Crystal; Space group; Theory; Remark; Formation enthalpy [eV/atom]
ordered FrBr0.25Cl0.75; Cmmm; r2SCAN+rVV10; -; -2.15
F17 Mn12 O7; P1; r2SCAN+U; -; -2.59
Au3 F12 La1; R-3c; r2SCAN; -; -2.02
In3 Se1; I4/mmm; LDA; doubtful: it includes the strain energy of another functional's geometry; -0.09
As1 F3 O4 Sn3; R3; LDA; doubtful: it includes the strain energy of another functional's geometry; -1.85
Bi1 Ca1 Cu1 S3; P2_1/m; r2SCAN; -; -1.00
Ga1 Hf1 Pd1 Pt1; F-43m; r2SCAN; -; -0.86
ordered Mg0.5Hg0.5SiAs2; Ama2; PBEsol; -; -0.06
Ba2 Ce1 O6 Rb3; C2/m; r2SCAN; -; -2.35
Mn3 Mo2 Si1; P6_3/mmc; r2SCAN+rVV10; -; -0.18
La2Y3ScS9; P3m1; PBEsol; -; -2.03
Ca1 P1 Ru1; P4/nmm; MS-PBEl; doubtful: it includes the strain energy of another functional's geometry; -0.76